Computed values

r2SCAN+U, with Eu³⁺ and U = 5 eV predicts that EuBO3 (R-3c) (U: 5, valence: 3) has a r2SCAN+U energy of the highest occupied 4f state of -3.9 eV and a bottom of the unoccupied 4f states (r2SCAN+U) of 1.8 eV.
r2SCAN+U, with Eu³⁺ and U = 5 eV predicts that triclinic EuPSO₇ (P1, #1) (U: 5, valence: 3) has a r2SCAN+U energy of the highest occupied 4f state of -3.8 eV and a bottom of the unoccupied 4f states (r2SCAN+U) of 1.9 eV.
r2SCAN+U, with Yb²⁺ and U = 5 eV gives Yb2(BO3)F (Amm2) (U: 5, valence: 2) a r2SCAN+U energy of the highest occupied 4f state of 2.8 eV.